Crystal  Space group  Functional  Result  experiment
tetragonal LiSTl  P4/nmm, #129  r²SCAN+rVV10  conduction-band density of states effective mass 0.78 mₑ; minimum directional electron effective mass 0.26 mₑ; effective electron mass m_n* in the direction of largest mass 0.33 mₑ; vertical energy gap from the conduction band edge to the next band up 1.40 eV; DOS effective mass m_d* for holes 1.09 mₑ; minimum eigenvalue of the hole effective-mass tensor 0.67 mₑ  -
orthorhombic BeSiN2  Pna21  DFT (r2SCAN)  conduction-band density of states effective mass 0.78 mₑ; minimum directional electron effective mass 0.36 mₑ; effective electron mass m_n* in the direction of largest mass 0.60 mₑ; vertical energy gap from the conduction band edge to the next band up 0.62 eV; DOS effective mass m_d* for holes 2.46 mₑ; minimum eigenvalue of the hole effective-mass tensor 1.00 mₑ  -
orthorhombic ClLuSe  Pmmn, #59  r²SCAN+rVV10  conduction-band density of states effective mass 2.14 mₑ; minimum directional electron effective mass 0.84 mₑ; effective electron mass m_n* in the direction of largest mass 1.41 mₑ; vertical energy gap from the conduction band edge to the next band up 0.06 eV; DOS effective mass m_d* for holes 1.40 mₑ; minimum eigenvalue of the hole effective-mass tensor 0.32 mₑ  -
orthorhombic ClI2In3  Cmcm, #63  r²SCAN+rVV10  conduction-band density of states effective mass 0.35 mₑ; minimum directional electron effective mass 0.22 mₑ; effective electron mass m_n* in the direction of largest mass 0.53 mₑ; vertical energy gap from the conduction band edge to the next band up 0.78 eV; DOS effective mass m_d* for holes 0.36 mₑ; minimum eigenvalue of the hole effective-mass tensor 0.21 mₑ  -
scheelite-type AsO4Y  -  DFT (r2SCAN)  conduction-band density of states effective mass 0.53 mₑ; minimum directional electron effective mass 0.51 mₑ; effective electron mass m_n* in the direction of largest mass 0.59 mₑ; vertical energy gap from the conduction band edge to the next band up 1.41 eV; DOS effective mass m_d* for holes 7.86 mₑ; minimum eigenvalue of the hole effective-mass tensor 2.95 mₑ  -
orthorhombic CrPS  Pmn21, #31  r²SCAN+rVV10  conduction-band density of states effective mass 1.02 mₑ; minimum directional electron effective mass 0.40 mₑ; effective electron mass m_n* in the direction of largest mass 2.24 mₑ; vertical energy gap from the conduction band edge to the next band up 0.15 eV; DOS effective mass m_d* for holes 0.52 mₑ; minimum eigenvalue of the hole effective-mass tensor 0.37 mₑ  -
tetragonal HLiO  P4/nmm, #129  r²SCAN+D4  conduction-band density of states effective mass 0.68 mₑ; minimum interband spacing to the next-higher band over near-edge electron states 2.23 eV; minimum directional electron effective mass 0.68 mₑ; effective electron mass m_n* in the direction of largest mass 0.72 mₑ; vertical energy gap from the conduction band edge to the next band up 2.25 eV; DOS effective mass m_d* for holes 5.25 mₑ  -
tetragonal Hf2N3Na  I4/mmm, #139  DFT (r2SCAN)  conduction-band density of states effective mass 0.955 mₑ; minimum directional electron effective mass 0.252 mₑ; effective electron mass m_n* in the direction of largest mass 25.259 mₑ; vertical energy gap from the conduction band edge to the next band up 0.13 eV; DOS effective mass m_d* for holes 1.33 mₑ; minimum eigenvalue of the hole effective-mass tensor 0.542 mₑ  -
hexagonal Br3Sb  P63, #173  r²SCAN+D3  conduction-band density of states effective mass 1.831 mₑ; minimum directional electron effective mass 0.631 mₑ; effective electron mass m_n* in the direction of largest mass 1.042 mₑ; vertical energy gap from the conduction band edge to the next band up 0.46 eV; DOS effective mass m_d* for holes 10.602 mₑ; minimum eigenvalue of the hole effective-mass tensor 3.166 mₑ  -
orthorhombic Br3HgRb  Pnma, #62  r²SCAN+rVV10  conduction-band density of states effective mass 0.68 mₑ; minimum directional electron effective mass 0.58 mₑ; effective electron mass m_n* in the direction of largest mass 0.87 mₑ; vertical energy gap from the conduction band edge to the next band up 1.35 eV; DOS effective mass m_d* for holes 3.95 mₑ; minimum eigenvalue of the hole effective-mass tensor 0.46 mₑ  -
WO3  Cmcm  r²SCAN+D4  conduction-band density of states effective mass 1.06 mₑ; minimum interband spacing to the next-higher band over near-edge electron states 0.16 eV; minimum directional electron effective mass 0.20 mₑ; vertical energy gap from the conduction band edge to the next band up 0.20 eV; DOS effective mass m_d* for holes 5.72 mₑ; minimum splitting between the top two valence bands near the VBM 0.00 eV  WO3 (P21/c): electron mass 0.9 m_e (298 K, approximate value)
CsSnI3  Cmmm  DFT (r2SCAN)  conduction-band density of states effective mass 0.784 mₑ; minimum directional electron effective mass 0.067 mₑ; effective electron mass m_n* in the direction of largest mass 5.476 mₑ; vertical energy gap from the conduction band edge to the next band up 0.37 eV; DOS effective mass m_d* for holes 0.459 mₑ; minimum eigenvalue of the hole effective-mass tensor 0.126 mₑ  -
YBi2O4I  P4/mmm  r²SCAN+D4  conduction-band density of states effective mass 0.25 mₑ; minimum interband spacing to the next-higher band over near-edge electron states 1.76 eV; minimum directional electron effective mass 0.19 mₑ; effective electron mass m_n* in the direction of largest mass 0.48 mₑ; vertical energy gap from the conduction band edge to the next band up 2.00 eV; DOS effective mass m_d* for holes 3.45 mₑ  -
triclinic Br5PtRhSe  P-1, #2  r²SCAN+rVV10  conduction-band density of states effective mass 3.11 mₑ; minimum directional electron effective mass 0.64 mₑ; effective electron mass m_n* in the direction of largest mass 19.56 mₑ; vertical energy gap from the conduction band edge to the next band up 0.38 eV; DOS effective mass m_d* for holes 3.01 mₑ; minimum eigenvalue of the hole effective-mass tensor 1.65 mₑ  -
Y2O2(CN2)  P-3m1  DFT (r2SCAN)  conduction-band density of states effective mass 0.84 mₑ; minimum directional electron effective mass 0.66 mₑ; effective electron mass m_n* in the direction of largest mass 1.55 mₑ; vertical energy gap from the conduction band edge to the next band up 1.38 eV; DOS effective mass m_d* for holes 8.55 mₑ; minimum eigenvalue of the hole effective-mass tensor 2.95 mₑ  -
CaZn2AsP  P3m1  DFT (r2SCAN)  conduction-band density of states effective mass 1.18 mₑ; minimum directional electron effective mass 0.24 mₑ; effective electron mass m_n* in the direction of largest mass 1.31 mₑ; vertical energy gap from the conduction band edge to the next band up 2.09 eV; DOS effective mass m_d* for holes 0.65 mₑ; minimum eigenvalue of the hole effective-mass tensor 0.27 mₑ  -
tetragonal CuInSe4Zn2  I-4, #82  DFT (r2SCAN)  conduction-band density of states effective mass 0.09 mₑ; minimum directional electron effective mass 0.10 mₑ; effective electron mass m_n* in the direction of largest mass 0.10 mₑ; vertical energy gap from the conduction band edge to the next band up 1.86 eV; DOS effective mass m_d* for holes 1.85 mₑ; minimum eigenvalue of the hole effective-mass tensor 0.88 mₑ  -
orthorhombic S3SnSr  Pnma, #62  r²SCAN+rVV10  conduction-band density of states effective mass 1.26 mₑ; minimum directional electron effective mass 0.32 mₑ; effective electron mass m_n* in the direction of largest mass 1.52 mₑ; vertical energy gap from the conduction band edge to the next band up 0.24 eV; DOS effective mass m_d* for holes 3.15 mₑ; minimum eigenvalue of the hole effective-mass tensor 0.65 mₑ  -
orthorhombic AgNaSe4W  I222, #23  DFT (r2SCAN)  conduction-band density of states effective mass 0.88 mₑ; minimum directional electron effective mass 0.74 mₑ; effective electron mass m_n* in the direction of largest mass 1.24 mₑ; vertical energy gap from the conduction band edge to the next band up 0.40 eV; valence-band density-of-states effective mass in r2SCAN 1.60 mₑ; minimum eigenvalue of the hole effective-mass tensor 0.72 mₑ  -
anti-Ruddlesden–Popper As2Ba4O  I4/mmm, #139  r²SCAN+rVV10  conduction-band density of states effective mass 0.33 mₑ; minimum directional electron effective mass 0.22 mₑ; effective electron mass m_n* in the direction of largest mass 0.84 mₑ; vertical energy gap from the conduction band edge to the next band up 0.62 eV; DOS effective mass m_d* for holes 0.99 mₑ; minimum eigenvalue of the hole effective-mass tensor 0.32 mₑ  -
tetragonal Be2Br2I4Zn  P-4n2, #118  r²SCAN+rVV10  conduction-band density of states effective mass 0.47 mₑ; minimum directional electron effective mass 0.42 mₑ; effective electron mass m_n* in the direction of largest mass 0.51 mₑ; vertical energy gap from the conduction band edge to the next band up 0.48 eV; DOS effective mass m_d* for holes 8.70 mₑ; minimum eigenvalue of the hole effective-mass tensor 1.67 mₑ  -
Mg3(BO3)2  R-3c  r²SCAN+rVV10  conduction-band density of states effective mass 0.47 mₑ; minimum directional electron effective mass 0.37 mₑ; effective electron mass m_n* in the direction of largest mass 0.53 mₑ; vertical energy gap from the conduction band edge to the next band up 2.03 eV; DOS effective mass m_d* for holes 3.27 mₑ; minimum eigenvalue of the hole effective-mass tensor 1.05 mₑ  -
Li6CaCd2O6  R-3  DFT (r2SCAN)  conduction-band density of states effective mass 0.48 mₑ; minimum directional electron effective mass 0.48 mₑ; effective electron mass m_n* in the direction of largest mass 0.52 mₑ; vertical energy gap from the conduction band edge to the next band up 3.47 eV; DOS effective mass m_d* for holes 8.88 mₑ; minimum eigenvalue of the hole effective-mass tensor 2.10 mₑ  -
TcAlSi  P4/nmm  r²SCAN+rVV10  conduction-band density of states effective mass 1.65 mₑ; minimum directional electron effective mass 0.44 mₑ; effective electron mass m_n* in the direction of largest mass 0.79 mₑ; vertical energy gap from the conduction band edge to the next band up 1.85 eV; DOS effective mass m_d* for holes 1.39 mₑ; minimum eigenvalue of the hole effective-mass tensor 0.38 mₑ  -
monoclinic CaCdP2Zn  P21/m, #11  DFT (r2SCAN)  conduction-band density of states effective mass 0.47 mₑ; minimum directional electron effective mass 0.14 mₑ; effective electron mass m_n* in the direction of largest mass 1.70 mₑ; vertical energy gap from the conduction band edge to the next band up 0.59 eV; DOS effective mass m_d* for holes 0.53 mₑ; minimum eigenvalue of the hole effective-mass tensor 0.28 mₑ  -